| Compound | Symmetry | Case | Functional | Work function φ [eV] |
|---|---|---|---|---|
| AlFe₂Ge | P4/mmm, tetragonal | (111) slab, AlFe2Ge termination above AlFe2Ge | DFT-r2SCAN | 4.40 |
| Ga₃ZnCa₄ | Pmm2, orthorhombic | (010) slab, Ca₂Ga₂ termination above Ca₂ZnGa | DFT-r2SCAN | 3.30 |